Computed values

1. Ca2Fe2Pb2C (space group C2/m), -1.5% biaxial strain in the (001) plane: r²SCAN cell volume per atom 20.0 Å³/atom
2. NiIrZn2 (space group P4/mmm): PBEsol + SOC resistivity ρ at 300 K 6.0 μΩ-cm
3. AgZnGaTe3 (space group Cm), electrons as charge carriers: HSE06 + SOC maximum S²σ/τ at 300 K 5.4 ×10¹⁰ W/(m K² s), maximum S²σ/τ at 600 K 19 ×10¹⁰ W/(m K² s), maximum S²σ/τ at 900 K 34 ×10¹⁰ W/(m K² s)
4. La3AuGa2 (space group P4/mmm), -2.25% biaxial strain in the (001) plane, other dimensions held: HSE theoretical band-gap energy 0.00 eV
5. Ba2ZnIn (space group P4/mmm): r²SCAN real part of the dielectric function at 633 nm -7.1, ε″(633 nm) 14
6. Tm4O4(BO3)Cl (space group P2_1/c), N_{O} center, site 4e at 0.27 0.11 0.96, in the growth that favours it most: r2SCAN with HSE06 band edges formation energy (charge +1, Fermi level at VBM) 1.23 eV, formation energy (charge 0, Fermi level at VBM) 2.51 eV, formation energy (charge -1, Fermi level at VBM) 4.93 eV
7. Cs5Au4Br (space group Immm): r²SCAN average Bader volume per Cs atom 41.3 Å3, average Bader volume per Au atom 53.0 Å3, average Bader volume per Br atom 49.5 Å3
8. MgPdPt2O6 (space group Cmmm), Pd_{Mg} center, in equilibrium with the phases into which the crystal would decompose: r2SCAN with HSE06 band edges formation energy (charge 0, Fermi level at VBM) 1.08 eV, formation energy (charge -1, Fermi level at VBM) 2.90 eV